compound & space group & theory & result \\
\hline
ordered In$_{0.5}$Ga$_{0.5}$N & R3m & PBE & unit cell volume (hexagonal axes) 167.0 Å³; number of atoms in the cell 12; volume per atom 13.91 Å³ \\
CsCl-type CsI & Pm-3m & PBEsol & cell volume V (Z = 1) 91.94 Å³ \\
DyErLi$_{2}$S$_{4}$ & P2/m & r²SCAN & volume of the unit cell (Z = 1) 161.0 Å³; volume per atom 20.13 Å³ \\
HfMo$_{2}$Si$_{4}$Ti & Pm & PBEsol & volume of the unit cell (8 atoms) 118.0 Å³; volume per atom 14.75 Å³ \\